## GdRh$_{2}$B$_{2}$C in I4/mmm
DFT-PBEsol results
current weighted mean free path at 300 K: 8.1 nm
currents spin polarisation towards the majority: 8 %